Calculated properties

cubic TiP₂O₇ (Pa-3, no. 205) was studied in HSE06 hybrid DFT, where its computed E_g^dir equals 4.62 eV and its computed E_g^SOC equals 4.56 eV. Within r2SCAN meta-GGA, Rh₇Pt intermetallic (Fm-3m, no. 225) is found to have a closest Rh–Pt contact distance of 2.70 angstrom and a NN Rh–Rh separation of 2.70 angstrom. Within SCAN, Nb₂Mo₃N₅ (niobium molybdenum nitride) (P-6m2, no. 187) is found to have a density of states N(E) averaged over approximately E_F ± 0.2 eV of 0.412 states/eV per atom. ordered KBa₀.₅Sr₀.₅I₃ (R3, no. 146) was studied in r2SCAN+rVV10, where its closest Sr–I contact distance equals 3.26 angstrom, its closest Ba–I contact distance equals 3.40 angstrom and its closest K–I contact distance equals 3.44 angstrom. HgZrI₄ (mercury zirconium iodide) (C2/c, no. 15) was studied in r2SCAN+rVV10, where its closest Zr–I contact distance equals 2.72 angstrom and its closest Hg–I contact distance equals 3.73 angstrom. Within r2SCAN with HSE06 band edges, the Si_{V} defect in CuMgVO₄ (copper magnesium vanadium oxide) (Cmcm, no. 63) is found to have an unpaired-electron count n_unp at a net charge of 0 of 1 and an unpaired-electron count n_unp at a net charge of -1 of 0.00. La₂Ni₅Si₃ (lanthanum nickel silicide) (Ibam, no. 72) was studied in r2SCAN meta-GGA, where its ρλ product along the least favorable axis equals 28.8 ×10⁻¹⁶ Ω m². K2Se3 (Cmc21) was studied in HSE06+SOC, where its undoped Seebeck coefficient at 900 K in the density-of-states scattering model equals -861 uV/K. La2Ni3RuSb4 (P-4m2) was studied in r2SCAN meta-GGA, where its N_5d(E_F) of La in states/(eV·La atom) equals 0.49, its N_4f(E_F) of La in states/(eV·La atom) equals 0.093, its N_3d(E_F) of Ni in states/(eV·Ni atom) equals 0.37, its N_4d(E_F) of Ru in states/(eV·Ru atom) equals 0.80, its N_5s(E_F) of Sb in states/(eV·Sb atom) equals 0.047 and its N_5p(E_F) of Sb in states/(eV·Sb atom) equals 0.25. The Ti_{Sc} defect (4-fold site) in Sc₂ZnO₄ (scandium zinc oxide) (R3m, no. 160) (1 of 8 replaced) was studied in r2SCAN meta-GGA, where its unit cell dimension a equals 6.219 angstrom, its c-axis lattice parameter equals 14.74 angstrom, its doped-site bond distance d_avg, averaged over the 4 nearest neighbours equals 1.951 angstrom and its change in average atomic volume equals -0.800 %. TiAl7 (Fm-3m) was studied in optB88-vdW, where its density of states N(E) averaged over approximately E_F ± 0.2 eV equals 0.678 states/eV per atom. Within r2SCAN+rVV10, GaBi (P4/nmm) is found to have a cell volume per atom of 26.1 Å³/atom. Within MACE-MPA-0+D3(BJ) (machine-learned potential), ordered K₀.₅Na₀.₅CaBr₃ (R3, no. 146) is found to have a cell volume per atom of 32.6 Å³/atom. The (170) facet of CaAuIn₂ intermetallic (Cmcm, no. 63) was studied in r2SCAN meta-GGA, where its E_surf equals 0.78 J/m^2. Ag₂MnGeS₄ (Pna2₁, no. 33) was studied in r2SCAN meta-GGA, where its cell volume per atom equals 22.1 Å³/atom. ZrS₃ (zirconium sulfide) (Cmcm, no. 63) was studied in HSE06 hybrid DFT, where its electronic dielectric constant equals 6.39, its RI equals 2.53, its refractive index anisotropy (Δn) equals 0.536, its below-gap reflectance equals 0.187 and its clamped-ion polarisability equals 13.1 Å³ per formula unit. LaCoO₃ (lanthanum cobalt oxide) (R-3c, no. 167) was studied in r2SCAN+U, where its average Bader volume of La equals 16.7 Å³, its average Bader volume of Co equals 7.0 Å³ and its average Bader volume of O equals 10.7 Å³. Li₄Si₂H (Cmmm, no. 65) was studied in r2SCAN meta-GGA, where its reflectivity (450 nm) equals 33 %, its reflectivity (550 nm) equals 32 %, its reflectivity (633 nm) equals 28 % and its reflectivity (650 nm) equals 27 %. Within r2SCAN meta-GGA, ZnGe₂Cl₆ (P-31m, no. 162) is found to have a cell volume per atom of 25.6 Å³/atom. CdS₂O₇ (P2₁/c, no. 14) was studied in r2SCAN meta-GGA, where its bulk modulus B_0 equals 20 GPa. Ba₃Sr₂Ca₄Mg₃Si₆O₂₄ (P3, no. 143) was studied in r2SCAN meta-GGA, where its closest Si–O contact distance equals 1.60 angstrom, its closest Mg–O contact distance equals 2.06 angstrom, its closest Ca–O contact distance equals 2.25 angstrom, its closest Sr–O contact distance equals 2.36 angstrom and its closest Ba–O contact distance equals 2.78 angstrom. R-3m Th₃N₄ (0001) deposited on Cmce BaB₂Se₆ (001) was studied in r2SCAN+rVV10 with HSE06 band edges, where its valence band lineup (Th₃N₄ measured from BaB₂Se₆) equals 0.83 eV and its conduction band lineup (Th₃N₄ measured from BaB₂Se₆) equals 0.47 eV. Within r2SCAN meta-GGA, a Ru/a-Al₂O₃ stack (remark: a learned potential made the glass; this method failed a lab check: effective work function on HfO₂) is found to have an effective work function of 4.544 eV. Within r2SCAN+rVV10, amorphous 82.4HfO₂-17.6Ga₂O₃ (mol%) (remark: a learned potential made the glass) is found to have a harmonic phonon specific heat at 100 K of 0.130 J/g·K, a harmonic phonon specific heat at 150 K of 0.192 J/g·K, a harmonic phonon specific heat at 200 K of 0.241 J/g·K, a harmonic phonon specific heat at 250 K of 0.278 J/g·K, a harmonic phonon specific heat at 300 K of 0.306 J/g·K and a harmonic phonon specific heat at 400 K of 0.341 J/g·K.